DFT results

[DFT-r2SCAN] orthorhombic WSrON₂ (Pca2₁), calculated at 300 K: 100 × F_cubic/F_harmonic at classical thermal displacements = 13, four-phonon percentage of the total scattering rate of heat-carrying phonons = 7, Wigner coherence term as a percentage of total κL = 8
[DFT-r2SCAN] triclinic CaB₄O₆F₂ (P-1), calculated at 300 K: 100 × F_cubic/F_harmonic at classical thermal displacements = 12
[DFT-r2SCAN] tetragonal ordered Mg₀.₉₃₇₅Zn₀.₀₆₂₅O (P4/mmm), calculated at 300 K: 100 × F_cubic/F_harmonic at classical thermal displacements = 12, four-phonon percentage of the total scattering rate of heat-carrying phonons = 6
[r2SCAN+U] tavorite-type lithium cobalt fluorosulfate, calculated at 300 K: 100 × F_cubic/F_harmonic at classical thermal displacements = 15, four-phonon percentage of the total scattering rate of heat-carrying phonons = 19, Wigner coherence term as a percentage of total κL = 12
[DFT-r2SCAN] CaRh3B2 (P6/mmm), at 600 K: 100 × F_cubic/F_harmonic at classical thermal displacements = 22, four-phonon percentage of the total scattering rate of heat-carrying phonons = 19, Wigner coherence term as a percentage of total κL = 4
[r2SCAN+U] βII-lithium manganese orthosilicate, calculated at 600 K: 100 × F_cubic/F_harmonic at classical thermal displacements = 22, four-phonon percentage of the total scattering rate of heat-carrying phonons = 10, Wigner coherence term as a percentage of total κL = 11
[r2SCAN+rVV10] monoclinic Ba₃Si₂P₄ (C2/c), calculated at 600 K: 100 × F_cubic/F_harmonic at classical thermal displacements = 28, four-phonon percentage of the total scattering rate of heat-carrying phonons = 20, Wigner coherence term as a percentage of total κL = 26
[DFT-r2SCAN] orthorhombic ordered Ba₀.₅Sr₀.₅Al₂O₄ (Imm2), calculated at 600 K: 100 × F_cubic/F_harmonic at classical thermal displacements = 21, four-phonon percentage of the total scattering rate of heat-carrying phonons = 15, Wigner coherence term as a percentage of total κL = 28
[r2SCAN+U] rhombohedral SrNiS₂O₈ (R-3), calculated at 600 K: 100 × F_cubic/F_harmonic at classical thermal displacements = 18, four-phonon percentage of the total scattering rate of heat-carrying phonons = 24, Wigner coherence term as a percentage of total κL = 32
[r2SCAN+rVV10] orthorhombic ZnTmCsSe₃ (Cmcm), calculated at 600 K: 100 × F_cubic/F_harmonic at classical thermal displacements = 29, four-phonon percentage of the total scattering rate of heat-carrying phonons = 22, Wigner coherence term as a percentage of total κL = 13
[DFT-r2SCAN] cubic antiperovskite Ca₃SbN, calculated at 600 K: 100 × F_cubic/F_harmonic at classical thermal displacements = 19, four-phonon percentage of the total scattering rate of heat-carrying phonons = 20, Wigner coherence term as a percentage of total κL = 10
[DFT-r2SCAN] monoclinic IrY₂O₆ (P2₁/c), calculated at 300 K: 100 × F_cubic/F_harmonic at classical thermal displacements = 16, four-phonon percentage of the total scattering rate of heat-carrying phonons = 6, Wigner coherence term as a percentage of total κL = 9
[DFT-r2SCAN] pseudo-hollandite Cr₅RbSe₈, calculated at 300 K: 100 × F_cubic/F_harmonic at classical thermal displacements = 17, four-phonon percentage of the total scattering rate of heat-carrying phonons = 16, Wigner coherence term as a percentage of total κL = 7
[DFT-r2SCAN] monoclinic Pt₂CuCa₇O₁₂ (C2), calculated at 600 K: 100 × F_cubic/F_harmonic at classical thermal displacements = 22, four-phonon percentage of the total scattering rate of heat-carrying phonons = 15, Wigner coherence term as a percentage of total κL = 42
[r2SCAN+U] orthorhombic Ti₂MnO₅ (Cmcm), calculated at 300 K: 100 × F_cubic/F_harmonic at classical thermal displacements = 14, four-phonon percentage of the total scattering rate of heat-carrying phonons = 9, Wigner coherence term as a percentage of total κL = 11
[DFT-r2SCAN] Y3CuSnS7 (P63), at 300 K: 100 × F_cubic/F_harmonic at classical thermal displacements = 18, four-phonon percentage of the total scattering rate of heat-carrying phonons = 9, Wigner coherence term as a percentage of total κL = 17
[DFT-r2SCAN] cubic Cr₄MnCoS₈ (F-43m), calculated at 600 K: 100 × F_cubic/F_harmonic at classical thermal displacements = 23, four-phonon percentage of the total scattering rate of heat-carrying phonons = 8, Wigner coherence term as a percentage of total κL = 4
[r2SCAN+U] CaFeF5 (P21/c), at 300 K: 100 × F_cubic/F_harmonic at classical thermal displacements = 20, four-phonon percentage of the total scattering rate of heat-carrying phonons = 26, Wigner coherence term as a percentage of total κL = 45
[DFT-r2SCAN] cubic Ga₃Na₄Ge₃O₁₂Br (P-43n), calculated at 600 K: 100 × F_cubic/F_harmonic at classical thermal displacements = 24, four-phonon percentage of the total scattering rate of heat-carrying phonons = 22, Wigner coherence term as a percentage of total κL = 30
[DFT-r2SCAN] half-Heusler PtDySb, calculated at 600 K: 100 × F_cubic/F_harmonic at classical thermal displacements = 22, four-phonon percentage of the total scattering rate of heat-carrying phonons = 14, Wigner coherence term as a percentage of total κL = 4
[r2SCAN+U] tetragonal MoZrGaO₆ (P4₂nm), calculated at 300 K: 100 × F_cubic/F_harmonic at classical thermal displacements = 14, four-phonon percentage of the total scattering rate of heat-carrying phonons = 9, Wigner coherence term as a percentage of total κL = 16
[DFT-r2SCAN] monoclinic AlCaLiN₂ (P2₁/c), calculated at 300 K: 100 × F_cubic/F_harmonic at classical thermal displacements = 14, four-phonon percentage of the total scattering rate of heat-carrying phonons = 7, Wigner coherence term as a percentage of total κL = 5
[r2SCAN+rVV10] orthorhombic Ca₂SiSe₄ (Pnma), calculated at 600 K: 100 × F_cubic/F_harmonic at classical thermal displacements = 27, four-phonon percentage of the total scattering rate of heat-carrying phonons = 18, Wigner coherence term as a percentage of total κL = 21
[r2SCAN+rVV10] tetragonal SnBa₄Sb₄ (P4₂/nmc), calculated at 300 K: 100 × F_cubic/F_harmonic at classical thermal displacements = 21, four-phonon percentage of the total scattering rate of heat-carrying phonons = 7, Wigner coherence term as a percentage of total κL = 11